Simulation summary

[r2SCAN+rVV10] CsCdI3 [C2/m]: energy above the hull (EAH) = 16 meV atom⁻¹, cohesive energy (E_coh) = 2.44 eV/atom, ρ = 4.58 g cm⁻³, formation enthalpy with spin-orbit coupling = -1.130 eV/atom
[r2SCAN+rVV10] C3H6ClN3 [P21/c]: energy above the hull (EAH) = 250 meV atom⁻¹, cohesive energy (E_coh) = 4.23 eV/atom, ρ = 1.50 g cm⁻³
[r2SCAN+rVV10] Tl2PbBr4 [Pbam]: energy above the hull (EAH) = 27 meV atom⁻¹, cohesive energy (E_coh) = 2.95 eV/atom, ρ = 6.24 g cm⁻³, formation enthalpy with spin-orbit coupling = -0.894 eV/atom
[r2SCAN+U] Ra2Pu2O7 [Imma]: energy above the hull (EAH) = 5 meV atom⁻¹, ρ = 9.00 g cm⁻³
[r2SCAN+rVV10] C2H6CsF2Ga [C2/c]: energy above the hull (EAH) = 54 meV atom⁻¹, cohesive energy (E_coh) = 3.89 eV/atom, ρ = 2.88 g cm⁻³
[r2SCAN] AgAl5S8 [F-43m]: energy above the hull (EAH) = 27 meV atom⁻¹, cohesive energy (E_coh) = 4.30 eV/atom, ρ = 3.20 g cm⁻³; vs observed: Ag0.5Al2.5S4 (alloy, spinel, Fd-3m): density 3.26 g/cm³ (X-ray density)
[r2SCAN+rVV10] C16H16N2O2S [P-1]: energy above the hull (EAH) = 181 meV atom⁻¹, cohesive energy (E_coh) = 4.98 eV/atom, ρ = 1.44 g cm⁻³
[r2SCAN+rVV10] KAuI2 [R-3m]: energy above the hull (EAH) = 158 meV atom⁻¹, cohesive energy (E_coh) = 2.63 eV/atom, ρ = 3.95 g cm⁻³, formation enthalpy with spin-orbit coupling = -0.689 eV/atom
[r2SCAN] IrSb2 [P2_1/c]: energy above the hull (EAH) = 0.0 meV atom⁻¹, cohesive energy (E_coh) = 4.51 eV/atom, ρ = 10.78 g cm⁻³, formation enthalpy with spin-orbit coupling = -0.420 eV/atom; vs observed: density 11.17 g/cm³ (arsenopyrite, 298 K)
[r2SCAN+rVV10] Rb(NH3)2I [C2/c]: energy above the hull (EAH) = 10 meV atom⁻¹, cohesive energy (E_coh) = 3.21 eV/atom, ρ = 2.72 g cm⁻³, formation enthalpy with spin-orbit coupling = -0.621 eV/atom
[r2SCAN+U] Li4FeGeO6 [C2]: energy above the hull (EAH) = 12 meV atom⁻¹, ρ = 4.11 g cm⁻³
[r2SCAN] In2SiF6 [Fm-3m]: energy above the hull (EAH) = 23 meV atom⁻¹, cohesive energy (E_coh) = 4.37 eV/atom, ρ = 4.11 g cm⁻³